Computed values

CoPt₆Ga [P4/mmm, tetragonal] by DFT-r2SCAN => cell volume (Z = 1) 117.9 Å³
Ir₄Pt₄Cu₅Ni [P1, triclinic] by DFT-PBEsol => cell volume V 185.9 Å³, number of atoms in the cell 14